First-principles data

BaCeMn₂O₆ (P4/mmm, No. 123) was studied in DFT-HSE06 (remark: doubtful: the cell isn't fully relaxed), where its atomic volume equals 11.8 Å³/atom.